Calculated properties

Sn4S5 (P2_13) by r²SCAN+rVV10 -> unit cell volume (36 atoms) 976.3 Å³, volume per atom 27.12 Å³
W2NiB2 (Immm) by PET-OMat-S (machine-learned potential) -> unit-cell volume 104.4 Å³, number of atoms in the cell 10
AcH3 (Fm-3m) by optB86b-vdW -> volume of the unit cell 193.3 Å³, number of formula units Z 4, volume per atom 12.08 Å³
AgInSe2 (I4_1/amd) by PET-MAD-S 1.6 (machine-learned potential) -> volume of the unit cell 362.3 Å³, number of formula units Z 4, volume per atom 22.64 Å³